DFT results

Within r2SCAN, Ru2PdGa3 (P4/mmm) is found to have a principal EFG component V_zz at the Ru site of 1.75 ×10²¹ V/m², an electric field gradient asymmetry η at the ruthenium nucleus of 0.00, an absolute value of the nuclear quadrupole coupling constant of ruthenium of 19.5 MHz, a highest nuclear quadrupole resonance frequency of ruthenium of 5.85 MHz, a principal EFG component V_zz at the Pd site of -5.63 ×10²¹ V/m² and an electric field gradient asymmetry η at the palladium nucleus of 0.00. Within r2SCAN, Hf2ZrRu5B2 (P4/mbm) is found to have a principal EFG component V_zz at the Hf site of 5.90 ×10²¹ V/m², an electric field gradient asymmetry η at the hafnium nucleus of 0.50, an absolute value of the nuclear quadrupole coupling constant of hafnium of 481 MHz, a highest nuclear quadrupole resonance frequency of hafnium of 100 MHz, a principal EFG component V_zz at the Zr site of -0.22 ×10²¹ V/m² and an electric field gradient asymmetry η at the zirconium nucleus of 0.00. Within r2SCAN, Mn6AlGe (Pm-3) is found to have a principal EFG component V_zz at the Mn site of -2.46 ×10²¹ V/m², an electric field gradient asymmetry η at the manganese nucleus of 0.72, an absolute value of the nuclear quadrupole coupling constant of manganese of 19.6 MHz, a highest nuclear quadrupole resonance frequency of manganese of 5.43 MHz, a principal EFG component V_zz at the Al site of -0.46 ×10²¹ V/m² and an electric field gradient asymmetry η at the aluminum nucleus of 0.00. Within r2SCAN, CaLaMg2In2 (P-3m1) is found to have a principal EFG component V_zz at the Ca site of -1.49 ×10²¹ V/m², an electric field gradient asymmetry η at the calcium nucleus of 0.00, an absolute value of the nuclear quadrupole coupling constant of calcium of 1.47 MHz, a highest nuclear quadrupole resonance frequency of calcium of 0.316 MHz, a principal EFG component V_zz at the La site of 1.31 ×10²¹ V/m² and an electric field gradient asymmetry η at the lanthanum nucleus of 0.00. Within r2SCAN, Nb4SiB (P4/mcc) is found to have a principal EFG component V_zz at the Nb site of 2.65 ×10²¹ V/m², an electric field gradient asymmetry η at the niobium nucleus of 0.81, an absolute value of the nuclear quadrupole coupling constant of niobium of 20.5 MHz, a highest nuclear quadrupole resonance frequency of niobium of 3.22 MHz, a principal EFG component V_zz at the Si site of 4.17 ×10²¹ V/m² and an electric field gradient asymmetry η at the silicon nucleus of 0.00. Sr2Au4Ga3Al (P-4m2) was studied in r2SCAN, where its principal EFG component V_zz at the Sr site equals 1.28 ×10²¹ V/m², its electric field gradient asymmetry η at the strontium nucleus equals 0.40, its absolute value of the nuclear quadrupole coupling constant of strontium equals 9.47 MHz, its highest nuclear quadrupole resonance frequency of strontium equals 1.56 MHz, its principal EFG component V_zz at the Al site equals -1.05 ×10²¹ V/m² and its electric field gradient asymmetry η at the aluminum nucleus equals 0.00. CaFe2O(BO3)2 (R32) was studied in r²SCAN+U, where its principal EFG component V_zz at the Ca site equals -3.23 ×10²¹ V/m², its electric field gradient asymmetry η at the calcium nucleus equals 0.01, its absolute value of the nuclear quadrupole coupling constant of calcium equals 3.19 MHz, its highest nuclear quadrupole resonance frequency of calcium equals 0.684 MHz, its principal EFG component V_zz at the Fe site equals -8.16 ×10²¹ V/m² and its electric field gradient asymmetry η at the iron nucleus equals 0.00. FeNi3 (Cmmm) was studied in r2SCAN, where its principal EFG component V_zz at the Fe site equals -3.65 ×10²¹ V/m² and its electric field gradient asymmetry η at the iron nucleus equals 0.37. SrRhGa3 (P63/mmc) was studied in r2SCAN, where its principal EFG component V_zz at the Ga site equals -5.56 ×10²¹ V/m², its electric field gradient asymmetry η at the gallium nucleus equals 0.85, its absolute value of the nuclear quadrupole coupling constant of gallium equals 23.0 MHz and its highest nuclear quadrupole resonance frequency of gallium equals 12.8 MHz. Within r2SCAN, SrNiGa (P4/nmm) is found to have a principal EFG component V_zz at the Sr site of -0.55 ×10²¹ V/m², an electric field gradient asymmetry η at the strontium nucleus of 0.00, an absolute value of the nuclear quadrupole coupling constant of strontium of 4.08 MHz, a highest nuclear quadrupole resonance frequency of strontium of 0.679 MHz, a principal EFG component V_zz at the Ni site of 2.01 ×10²¹ V/m² and an electric field gradient asymmetry η at the nickel nucleus of 0.00. Ba2Ru4Ge3As (Amm2) was studied in r2SCAN, where its principal EFG component V_zz at the Ru site equals 5.56 ×10²¹ V/m², its electric field gradient asymmetry η at the ruthenium nucleus equals 0.02, its absolute value of the nuclear quadrupole coupling constant of ruthenium equals 61.8 MHz, its highest nuclear quadrupole resonance frequency of ruthenium equals 18.5 MHz, its principal EFG component V_zz at the As site equals 4.44 ×10²¹ V/m² and its electric field gradient asymmetry η at the arsenic nucleus equals 0.30. RaSr4Se5 (C2/m) was studied in r²SCAN+rVV10, where its principal EFG component V_zz at the Ra site equals 7.82 ×10²¹ V/m² and its electric field gradient asymmetry η at the radium nucleus equals 0.44. Within r2SCAN, InSn3 (Immm) is found to have a principal EFG component V_zz at the In site of -4.50 ×10²¹ V/m², an electric field gradient asymmetry η at the indium nucleus of 0.43, an absolute value of the nuclear quadrupole coupling constant of indium of 84.0 MHz and a highest nuclear quadrupole resonance frequency of indium of 13.8 MHz. Within r²SCAN+rVV10, ZrVTe4 (C2/m) is found to have a principal EFG component V_zz at the Zr site of -5.20 ×10²¹ V/m², an electric field gradient asymmetry η at the zirconium nucleus of 0.51, an absolute value of the nuclear quadrupole coupling constant of zirconium of 22.1 MHz, a highest nuclear quadrupole resonance frequency of zirconium of 6.34 MHz, a principal EFG component V_zz at the V site of 3.07 ×10²¹ V/m² and an electric field gradient asymmetry η at the vanadium nucleus of 0.82. Y2Co2SiC (Immm) was studied in r2SCAN, where its principal EFG component V_zz at the Si site equals -5.26 ×10²¹ V/m², its electric field gradient asymmetry η at the silicon nucleus equals 0.75, its principal EFG component V_zz at the C site equals -2.47 ×10²¹ V/m² and its electric field gradient asymmetry η at the carbon nucleus equals 0.38. RhGa5 (I4/mcm) was studied in r2SCAN, where its principal EFG component V_zz at the Rh site equals -0.97 ×10²¹ V/m² and its electric field gradient asymmetry η at the rhodium nucleus equals 0.00. La3Mg3IrAu2 (P-62m) was studied in r2SCAN, where its principal EFG component V_zz at the La site equals -3.91 ×10²¹ V/m², its absolute value of the nuclear quadrupole coupling constant of lanthanum equals 19.5 MHz, its highest nuclear quadrupole resonance frequency of lanthanum equals 4.09 MHz, its principal EFG component V_zz at the Mg site equals 1.08 ×10²¹ V/m² and its electric field gradient asymmetry η at the magnesium nucleus equals 0.45. Within r²SCAN+U, BaCo2Sn2O7 (C2/m) is found to have a principal EFG component V_zz at the Ba site of -5.07 ×10²¹ V/m², an electric field gradient asymmetry η at the barium nucleus of 0.02, an absolute value of the nuclear quadrupole coupling constant of barium of 29.0 MHz, a highest nuclear quadrupole resonance frequency of barium of 14.5 MHz, a principal EFG component V_zz at the Co site of 9.86 ×10²¹ V/m² and an electric field gradient asymmetry η at the cobalt nucleus of 0.14. Within r2SCAN, Ru2ZnGa2 (P4/mbm) is found to have a principal EFG component V_zz at the Ru site of 1.93 ×10²¹ V/m², an electric field gradient asymmetry η at the ruthenium nucleus of 0.05, an absolute value of the nuclear quadrupole coupling constant of ruthenium of 21.5 MHz, a highest nuclear quadrupole resonance frequency of ruthenium of 6.45 MHz, a principal EFG component V_zz at the Zn site of 10.9 ×10²¹ V/m² and an electric field gradient asymmetry η at the zinc nucleus of 0.00. Ca2BN2F (Pnma) was studied in r2SCAN, where its principal EFG component V_zz at the B site equals -3.48 ×10²¹ V/m², its electric field gradient asymmetry η at the boron nucleus equals 0.01, its absolute value of the nuclear quadrupole coupling constant of boron equals 3.42 MHz, its highest nuclear quadrupole resonance frequency of boron equals 1.71 MHz, its principal EFG component V_zz at the F site equals 0.60 ×10²¹ V/m² and its electric field gradient asymmetry η at the fluorine nucleus equals 0.51. Within r²SCAN+U, NiGeSbO6 (P-31c) is found to have a principal EFG component V_zz at the Ni site of 4.92 ×10²¹ V/m², an electric field gradient asymmetry η at the nickel nucleus of 0.25, an absolute value of the nuclear quadrupole coupling constant of nickel of 19.3 MHz, a highest nuclear quadrupole resonance frequency of nickel of 9.74 MHz, a principal EFG component V_zz at the Ge site of -3.84 ×10²¹ V/m² and an electric field gradient asymmetry η at the germanium nucleus of 0.62. Within r2SCAN, LaMg4Ag (P-62m) is found to have a principal EFG component V_zz at the La site of -5.13 ×10²¹ V/m², an electric field gradient asymmetry η at the lanthanum nucleus of 0.89, an absolute value of the nuclear quadrupole coupling constant of lanthanum of 25.6 MHz and a highest nuclear quadrupole resonance frequency of lanthanum of 5.02 MHz. Sc6Ga2CO (Fm-3m) was studied in r2SCAN, where its principal EFG component V_zz at the Sc site equals -6.92 ×10²¹ V/m², its electric field gradient asymmetry η at the scandium nucleus equals 0.00, its absolute value of the nuclear quadrupole coupling constant of scandium equals 36.8 MHz, its highest nuclear quadrupole resonance frequency of scandium equals 7.89 MHz, its principal EFG component V_zz at the Ga site equals 0.00 ×10²¹ V/m² and its principal EFG component V_zz at the C site equals 0.00 ×10²¹ V/m². Within r2SCAN, CuAuGa (Ama2) is found to have a principal EFG component V_zz at the Cu site of -1.23 ×10²¹ V/m², an electric field gradient asymmetry η at the copper nucleus of 0.12, an absolute value of the nuclear quadrupole coupling constant of copper of 6.54 MHz, a highest nuclear quadrupole resonance frequency of copper of 3.28 MHz, a principal EFG component V_zz at the Ga site of -2.80 ×10²¹ V/m² and an electric field gradient asymmetry η at the gallium nucleus of 0.28.